1. dibismuth tritelluride (C2/m, #12), (001) surface: r2SCAN+rVV10 surface energy 0.2 J/m2
2. TiTaO$_3$N (P2$_1$/c, #14): r2SCANh static dielectric constant 26
3. ThCr2Si2-type BaRh$_2$As$_2$: r²SCAN electron phonon coupling lambda 0.52, three lowest branches share of lambda 32 %, superconducting temperature 1.1 K, superconducting temperature anisotropic 1.5 K, superconducting temperature by McMillan's formula 1.3 K, superconducting temperature by Allen and Dynes formula 1.3 K
4. LaCeNi$_2$Bi$_2$ (P$\bar{4}$m2, #115): PET-OMat-S (machine-learned potential) elastic constant C44 24.85 GPa, Poisson's ratio (Hill average) 0.277, longitudinal speed of sound in a polycrystal 3.623 km/s, transverse speed of sound in a polycrystal 2.014 km/s, elastic Debye temperature 229.1 K
5. Ti$_4$Al$_2$CN (P$\bar{3}$1m, #162), at 5 GPa: r²SCAN change in volume -2.975 %
6. BaAuIn$_5$ (P4/mmm, #123): r²SCAN colour CIELAB (L*) 87, colour CIELAB (a*) 1, colour CIELAB (b*) 1, colour CIELAB (C*) 2
7. MnTe2 (Cmcm), neutral Te vacancy, 24-atom cell: HSE03 net spin moment of the cell 0.018 μB, largest spin moment on one atom 4.149 μB
8. BaYGe$_4$N$_7$ (P6$_3$mc, #186): r²SCAN (remark: signs depend on the cell's orientation) piezoelectric strain coefficient (d15) -0.4 pC/N, piezoelectric strain coefficient (d31) -1.0 pC/N, piezoelectric strain coefficient (d33) 1.7 pC/N
9. TlInCd$_2$F$_4$Cl$_2$ (I4mm, #107), at 1 GPa: r2SCAN-L volume 21 Å³/atom
10. HfTaMo$_2$C$_4$ (R$\bar{3}$m, #166): r²SCAN bulk modulus 319 GPa
11. RbKSnSe2S (P-1): r2SCAN+rVV10 mean Bader basin volume (Rb) 29.6 Å³, mean Bader basin volume (K) 22.6 Å³, mean Bader basin volume (Sn) 20.4 Å³, mean Bader basin volume (Se) 45.1 Å³, mean Bader basin volume (S) 36.6 Å³
12. Bi3SbS6 (P21/m): DD-r2SCANH with spin-orbit coupling theoretical band gap 1.2 eV
13. Y5GaTe4 (I4/m): r2SCAN+rVV10 unscreened plasma energy of free electrons 3.52 eV, least unscreened plasma energy over polarisations 3.33 eV, lowest plasmon 15.67 eV, sunlight absorbed by an opaque piece 61 %, daylight through a 10 nm film 47 %, width of hyperbolic range 0.00 eV
14. distrontium copper trioxide (Immm, #71), Hf$_\text{Cu}$, 1 in 5: r²SCAN density of states within about 0.4 eV of the Fermi level 0.240 states/eV per atom
15. Te$_2$SeO$_7$, ultrathin sheet: r²SCAN electron affinity 4.8 eV
16. Po (R-3m), (10-10) surface, 12.4 Å film: DFT-LDA density of states within about 0.2 eV of the Fermi level 0.325 states/eV per atom